Computed values

DFT (r2SCAN) run on CsIn(CO3)2 (space group R-3, #148) finished: Vzz at the Cs nucleus = -18.0 ×10²¹ V/m², ηQ(Cs) = 0.00, size of the Cs NMR quadrupolar coupling CQ = 1.50 MHz, highest-frequency Cs NQR line = 0.321 MHz, Vzz at the In nucleus = 1.86 ×10²¹ V/m², ηQ(In) = 0.00
r²SCAN+rVV10 run on PbUBr6 (space group C2/c, #15) finished: Vzz at the Pb nucleus = 4.84 ×10²¹ V/m², ηQ(Pb) = 0.09
DFT (r2SCAN) run on BaAg(SO4)2 (space group C2/m) finished: Vzz at the S nucleus = -2.78 ×10²¹ V/m², ηQ(S) = 0.27, size of the S NMR quadrupolar coupling CQ = 4.67 MHz, highest-frequency S NQR line = 2.36 MHz
DFT (r2SCAN) run on HfTi3Ru2 (space group P4/mmm) finished: Vzz at the Hf nucleus = 4.56 ×10²¹ V/m², ηQ(Hf) = 0.00, size of the Hf NMR quadrupolar coupling CQ = 372 MHz, highest-frequency Hf NQR line = 79.6 MHz